## Fe2Mn3Ni3 (Pmmm)
PBEsol results
remark: doubtful
unit cell volume (Z = 1): 85.88 Å³
volume per atom: 10.74 Å³

## ordered Cd0.5Hg0.5Se (R3m)
r²SCAN results
volume of the conventional unit cell (hexagonal axes): 350.3 Å³
number of atoms in the cell: 12
volume per atom: 29.19 Å³

## ZrSSe (P3m1)
PET-OMat-S+D3(BJ) (machine-learned potential) results
unit cell volume (3 atoms): 69.48 Å³

## W2Mo2Ru10AgIr (Imm2)
SevenNet-0 (machine-learned potential) results
cell volume V (Z = 2): 473.7 Å³